At the MACE-MPA-0 (machine-learned potential) level, NaCl-type LaSe shows a conventional cell volume of 227.1 Å³ and a number of atoms in the cell of 8.
At the PET-OMAD-S (machine-learned potential) level, PbGe (F-43m) shows a unit cell volume (8 atoms) of 252.8 Å³ and a volume per atom of 31.60 Å³.
At the PW91 level, Ti₄CN₃ (No. 123) shows a volume of the unit cell of 78.13 Å³ and a number of atoms in the cell of 8.
According to GGA-PBEsol, Mn₅Ge (No. 164) has a volume of the conventional unit cell of 66.92 Å³ and a number of atoms in the cell of 6.
According to GGA-PBEsol, Sc₅Mg₄ (No. 139) has a unit cell volume of 414.5 Å³ and a number of formula units Z of 2.
At the r2SCAN+U level, MnWCl₅ (No. 20) shows a cell volume of 769.4 Å³ and a number of atoms in the cell of 28.
At the BEEF-vdW level, Hf₃Ti₂S₅Se₅ (No. 8) shows a unit cell volume of 737.2 Å³ and a number of atoms in the cell of 30.
At the r²SCAN level, In₉B (No. 2) shows a unit-cell volume of 1996 Å³, a number of atoms in the cell of 80 and a volume per atom of 24.95 Å³.
According to HSEsol, SrSnS₂ (No. 123) has a cell volume V of 101.0 Å³ and a number of formula units Z of 1.
At the HSE level, TiMoCSi (Pmm2) shows a unit cell volume (8 atoms) of 105.1 Å³.
According to GGA-PBE, ScW₂ (No. 227) has a unit cell volume (Z = 8) of 446.4 Å³.
At the r²SCAN level, Sc₃Ir₂Co (No. 164) shows a unit cell volume of 195.8 Å³, a number of atoms in the cell of 12 and a volume per atom of 16.32 Å³.
According to r²SCAN, Au2GaBi2 (C2/m) has a unit-cell volume of 474.0 Å³ and a number of formula units Z of 4.
According to MACE-MPA-0 (machine-learned potential), CaSn₂ (No. 63) has a unit cell volume of 333.1 Å³ and a number of atoms in the cell of 12.
At the HSE level, MgHgCd₂Te₄ (No. 8) shows a volume of the unit cell of 559.5 Å³ and a number of formula units Z of 2.
According to r²SCAN, LaNi₄B (No. 191) has a cell volume V (Z = 2) of 154.6 Å³ and a volume per atom of 12.88 Å³.
According to MACE-MPA-0+D3(BJ) (machine-learned potential), pyrite-type GeN₂ has a volume of the conventional unit cell of 105.2 Å³ and a number of formula units Z of 4.
At the SG4 level, MgZnBe₂Se₄ (No. 82) shows a cell volume of 322.1 Å³ and a number of formula units Z of 2.
At the r2SCAN+rVV10 level, CrSBr (No. 59) shows a cell volume (Z = 2) of 132.9 Å³.
At the PET-OMAD-S (machine-learned potential) level, Mg2Si (P4/nmm) shows a conventional cell volume (Z = 2) of 118.4 Å³.
According to r²SCAN, Na₃ErCl₆ (No. 165) has a volume of the unit cell of 1528 Å³ and a number of formula units Z of 6.
According to PET-OMAD-S (machine-learned potential), SrSi2-type BaSi₂ has a volume of the conventional unit cell (12 atoms) of 297.4 Å³.
At the r²SCAN level, MoMn₈Ni₉Al₁₈ (No. 12) shows a unit-cell volume of 923.8 Å³ and a number of formula units Z of 2.
According to r²SCAN, Sc₃SiB₄ (No. 187) has a cell volume (8 atoms) of 97.44 Å³ and a volume per atom of 12.18 Å³.
According to PBEsol+D3(BJ), GeBiTe₃ (No. 148) has a unit cell volume (hexagonal axes, 30 atoms) of 913.7 Å³ and a volume per atom of 30.46 Å³.
At the MACE-MPA-0 (machine-learned potential) level, ZrGeO₄ (No. 26) shows a volume of the conventional unit cell of 145.0 Å³ and a number of formula units Z of 2.
At the r²SCAN level, CaHf2N3 (P-3m1) shows a unit cell volume of 74.76 Å³ and a number of atoms in the cell of 6.
At the r²SCAN level, B2 ScPt (No. 221) shows a volume of the conventional unit cell of 35.54 Å³ and a number of formula units Z of 1.
At the HSE level, Sr₂NiCu (No. 194) shows a cell volume V (8 atoms) of 246.4 Å³.
According to rev-vdW-DF2, β-InSe (P63/mmc) has a unit cell volume (8 atoms) of 240.8 Å³ and a volume per atom of 30.10 Å³.
At the GGA-PBEsol level, BaHCl₂ (No. 10) shows a conventional cell volume of 191.1 Å³, a number of atoms in the cell of 8 and a volume per atom of 23.88 Å³.
According to r²SCAN, Co₂Ni₂PtBe (No. 123) has a unit cell volume (Z = 1) of 65.88 Å³ and a volume per atom of 10.98 Å³.